hexagonal Ag3Pd2Mg3 (space group P-62m, No. 189)
functional: r²SCAN
volume of the unit cell: 137.2 Å³
number of atoms in the cell: 8

WB2O5 (space group P21/c)
functional: r²SCAN+U
volume of the unit cell: 273.0 Å³
number of atoms in the cell: 32
volume per atom: 8.530 Å³

fergusonite YNbO4 (space group C2/c)
functional: MACE-MPA-0 (machine-learned potential)
unit cell volume (Z = 4): 308.8 Å³

tetragonal CuLiF2 (space group P4/mmm, No. 123)
functional: GGA-PBE
unit cell volume (Z = 1): 44.39 Å³

monoclinic Ag2Pd3Y2 (space group C2/m, No. 12)
functional: r²SCAN
unit cell volume: 275.2 Å³
number of atoms in the cell: 14
volume per atom: 19.66 Å³

tetragonal AgTi4 (space group I4/mmm, No. 139)
functional: optB86b-vdW
unit cell volume (10 atoms): 168.0 Å³

trigonal ordered Cs0.5RbK0.5WO4 (space group P-3m1, No. 164)
functional: r²SCAN
cell volume V (14 atoms): 292.9 Å³
volume per atom: 20.92 Å³

tetragonal Ga2CrTi5 (space group P-4m2, No. 115)
functional: r²SCAN
cell volume V (Z = 1): 126.9 Å³